Computed values

CdGaSbTe in R3m, temperature: 300, bands: hse06, doping: 20 by r2SCAN's bands fitted to HSE06's (with spin-orbit coupling) → signed HSE06+SOC energy gap of the underlying bands (negative = overlap) 0.32 eV